At the r²SCAN level, the N-Si pair (N_O–Si_Y) in bixbyite Y2O3 shows a transition level ε(+4/+3) measured from the VBM of 0.68 eV, a transition level ε(+3/+2) measured from the VBM of 1.13 eV, a transition level ε(+2/+1) measured from the VBM of 1.07 eV, a transition level ε(+1/0) measured from the VBM of 1.61 eV and a transition level ε(0/-2) measured from the VBM of 4.15 eV.
According to r²SCAN, TiVMn2As4 [P2/m] has a ΔH_f of -0.64 eV atom⁻¹.